Simulation summary

| Crystal | Space group | Functional | Result |
|---|---|---|---|
| potassium nickel oxide K2Ni3O4 | C2/c | PBE+U | unit cell volume (Z = 4) 528.5 Å³ |
| CuAu-ordered AlInAs2 | - | PBE+D3 | volume of the unit cell 104.9 Å³; number of formula units Z 1 |
| CoB2 | Pmmn | GGA-PBEsol | unit-cell volume (Z = 2) 45.72 Å³ |
| mercury zinc telluride HgZn3Te4 | P-43m | B3LYP+SOC | unit cell volume (8 atoms) 256.8 Å³ |
| magnesium zinc selenide Mg4ZnSe5 | I-4m2 | r2SCAN meta-GGA | unit cell volume (20 atoms) 511.0 Å³; volume per atom 25.55 Å³ |
| intermetallic CaZn3In | Fmm2 | r2SCAN meta-GGA | unit-cell volume (20 atoms) 412.8 Å³; volume per atom 20.64 Å³ |
| yttrium gallium nitride YGaN2 | P3m1 | revPBE | unit cell volume (4 atoms) 62.20 Å³ |
| SrTaO3 | I4/mcm | SevenNet-0 (machine-learned potential) | unit cell volume (20 atoms) 269.2 Å³ |